Simulation summary

compound & space group & system & functional & remark & result \\
\hline
C8H16CdCl4N6 & P-1, No. 2 & - & r²SCAN+rVV10 & - & hole eff. mass (2° from [01−1]) 7.9 m0 \\
SiSe & Pmna, No. 53 & (010) face & DFT (r2SCAN) & - & E_surf 0.01 J/m^2 \\
Y2Ag2TeSe3 & Cm, No. 8 & - & r²SCAN + spin-orbit coupling & - & Seebeck coefficient along the maximum-conductivity direction at zero doping and T = 600 K -241 μV/K; Seebeck coefficient along the maximum-conductivity direction at zero doping and T = 900 K -232 μV/K; undoped Seebeck coefficient along the second-best conducting direction at 600 K -54 μV/K; undoped Seebeck coefficient along the second-best conducting direction at 900 K -31 μV/K; intrinsic thermopower along the third most conductive direction at 600 K 481 μV/K; intrinsic thermopower along the third most conductive direction at 900 K 365 μV/K \\
Y2MnSeS3 & R-3m, No. 166 & - & PET-OMat-S (machine-learned potential) & - & heat of formation -1.62 eV/atom \\
hafnium iron boride (HfFe5B2) & Immm, No. 71 & - & PBEsol+DMFT & - & maximum PM-phase persistent d-shell moment 1.447 μ_B; maximum instantaneous local moment of a d shell 2.158 μ_B \\
magnesium cadmium sulfide (Mg4CdS5) & I-4m2, No. 119 & - & DFT (r2SCAN) & without LO-TO splitting & highest optical phonon frequency at Γ 409 cm-1 \\
stannite Cu2HgSiTe4 & I-42m & Cu vacancy, in the growth that favours it most & r²SCAN+rVV10 with HSE06 band edges & - & formation energy at the VBM for charge state 0 0.43 eV; formation energy at the VBM for charge state -1 0.45 eV \\
CsTlCu2Br3Cl & P1 & - & DFT (r2SCAN) & - & cell volume per atom 34.1 Å³ per atom \\